DFT results

r2SCAN+U run on Bi2 Co1 O8 Pd3 (No. 2) finished: Pd 4d PDOS per atom integrated over occupied states = 8.4, band center ε_4d − E_F of occupied Pd states = -2.91 eV, O 2p PDOS per atom integrated over occupied states = 4.9, band center ε_2p − E_F of occupied O states = -3.85 eV
PET-MAD-S 1.6 (machine-learned potential) run on Be2 Cu1 Ga1 S4 (No. 121) finished: wavenumber of the lowest-lying optical phonon at the Brillouin zone centre (negative if imaginary) = 118.2 cm-1
r2SCAN+rVV10 run on CdFe2SiP (I4mm) finished: formation enthalpy = -0.04 eV atom⁻¹
DFT (r2SCAN) run on Al2 Cu5 (No. 66) finished: theoretical E_g = 0.00 eV
DFT (r2SCAN) run on Ba1 Ge2 In3 (No. 12) finished: NN In–Ge separation = 2.75 Å, NN Ba–Ge separation = 3.44 Å
DFT (r2SCAN) run on Au1 Lu1 S2 (No. 194) finished: magnetization M = 0.00 Bohr magnetons per atom
r2SCAN+rVV10 run on hexagonal MoS2(0001) on YSF(0001) finished: ideal work of separation = 0.276 J/m², shortest film–substrate distance = 2.91 Å, dipole potential step across the interface = -0.573 eV
HSE06+D3 run on As4 Cd1 In2 Si1 (No. 121) finished: formation enthalpy = -0.21 eV atom⁻¹
DFT (r2SCAN) run on Ag1 Au1 O2 (No. 63), same cell size and shape as NaAuO2 (remark: doubtful: the gap is so narrow that the bands may be crossed or inverted) finished: theoretical E_g = 0.12 eV
DFT (r2SCAN) run on TaNbO5 (Pnma) finished: m*_DOS (electrons) = 1.2 m₀, conduction-band effective DOS at room temperature = 3.2e+19 per cm³, energy separation between the two lowest conduction bands = 0.01 eV, effective mass of holes = 3.1 m₀, effective hole mass for density of states calculations = 6.7 m₀, effective DOS N_v (T = 300 K) = 4.3e+20 per cm³
r2SCAN+rVV10 run on amorphous HfO2-Nb2O5-Y2O3 (18.2 mol% Nb2O5 and 7.5 mol% Y2O3, balance HfO2) (remark: a learned potential made the glass) finished: site-averaged Hf Born charge = 5.13 e, site-averaged Nb Born charge = 5.76 e, site-averaged O Born charge = -2.49 e, site-averaged Y Born charge = 4.03 e
SevenNet-0 (machine-learned potential) run on Al4 Ni1 Ti1 (No. 13) finished: cell volume per atom = 14.8 A^3/atom
hybrid DFT (HSE06) run on barytocalcite Ba0.5Ca0.5CO3 finished: theoretical E_g = 6.72 eV
DFT (r2SCAN) run on In4 Mn1 Pt15 (No. 123) finished: principal EFG component V_zz at the Mn site = -0.35 ×10²¹ V/m², asymmetry parameter of the electric field gradient at Mn = 0.00, size of the Mn NMR quadrupolar coupling C_Q = 2.82 MHz, maximum manganese nuclear quadrupole resonance (NQR) frequency = 0.847 MHz
r2SCAN+rVV10 run on Ni1 Te4 V1 (No. 12) finished: Ni 3d contribution to N(E_F) in states per eV per Ni atom = 0.22, V 3d contribution to N(E_F) in states per eV per V atom = 0.60, Te 5s contribution to N(E_F) in states per eV per Te atom = 0.010, Te 5p contribution to N(E_F) in states per eV per Te atom = 0.36
MN12-SX run on Bi1 O4 Sc1 (No. 65), (010) in-plane biaxial strain of -0.5% finished: theoretical direct band gap = 2.272 eV, median optical transition energy = 8.697 eV
hybrid DFT (HSE06) run on Al1 As1 O1 Si1 (No. 129) finished: theoretical E_g = 0.00 eV
DFT (r2SCAN) run on Cu1 Ni3 (No. 187) finished: shear modulus μ = 85.3 GPa, Young's modulus of elasticity = 223 GPa, Poisson's ratio (μ) = 0.31, density = 9.24 g/cc, K = 195 GPa, universal elastic anisotropy index = 0.25
r2SCAN+U+rVV10 run on Cd2 Cl8 Mn1 Pb1 (No. 10) finished: [10−1] hole mass = 0.77 m₀, b-axis hole effective mass = 1.1 m₀, effective mass of holes at an angle of 3° to [101] = 8.3 m₀
r2SCAN+rVV10 run on CuGaO2(01-12) on BaSnO3(100) finished: ideal work of separation = 1.77 J/m², shortest film–substrate distance = 2.02 Å, dipole potential step across the interface = 1.07 eV
r2SCAN+rVV10 run on P-62m Pd2Si(11-21) on R-3m Sr3V2O8(0001) (remark: this method failed a lab check: work of separation) finished: ideal work of separation = 0.96 J/m²
DFT (r2SCAN) run on LaRu2As2 (I4/mmm), (001) surface, ending in As over 2 Ru finished: work function φ = 4.80 eV
HSE06 with spin–orbit coupling run on α-titanium nitride iodide finished: intrinsic σ/τ at room temperature = 0.00023 ×10¹⁸ per Ω m s, intrinsic σ/τ at 600 K = 0.053 ×10¹⁸ per Ω m s, intrinsic σ/τ at 900 K = 0.42 ×10¹⁸ per Ω m s
r2SCAN+rVV10 run on Bi1 Ge1 Sc4 Te2 (No. 10) finished: elastic constant C11 = 123 GPa, elastic constant C12 = 36.6 GPa, elastic constant C13 = 47.5 GPa, elastic constant C22 = 128 GPa, elastic constant C23 = 49.8 GPa, elastic constant C33 = 116 GPa